DFT results

Q: What does r2SCAN+rVV10 give for I4/mcm Ta5Si3(101) on P-62m Pt2Ge(11-21)?
A: The work of separation is 4.03 J/m², the shortest distance across is 2.40 Å and the contact potential is -1.38 eV.

Task: estimate the r2SCAN+rVV10 result for CaTiO3(100) on cubic CdSe(110).
Answer: work of separation 0.43 J/m², shortest distance across 2.24 Å and interface dipole -0.74 eV

Task: estimate the r2SCAN+rVV10 result for AcCl3(11-20) on CdZnTe2(100) [zincblende (110)].
Answer: work of separation 0.24 J/m², shortest distance across 3.10 Å and interface dipole -0.02 eV

Q: What does r2SCAN+rVV10 give for PtAl(111) on Al4C3(0001) (remark: this method failed a lab check: work of separation)?
A: The work of separation is 1.87 J/m².

Task: estimate the r2SCAN+rVV10 result for Al(100) on ScVO4(101) (remark: this method failed a lab check: work of separation).
Answer: work of separation 0.949 J/m²

Task: estimate the r2SCAN+rVV10 result for GeSe(100) on BaGeO3(001).
Answer: work of separation 0.55 J/m², shortest distance across 2.00 Å and interface dipole 1.64 eV

Q: What does r2SCAN+rVV10 give for Fe(100) on MnAs(10-10)?
A: The work of separation is 2.27 J/m², the shortest distance across is 2.39 Å and the contact potential is -1.05 eV.

Task: estimate the r2SCAN+rVV10 result for P63/mmc WS2(0001) on P4/nmm PrOI(001).
Answer: work of separation 0.24 J/m², shortest distance across 3.63 Å and interface dipole 0.08 eV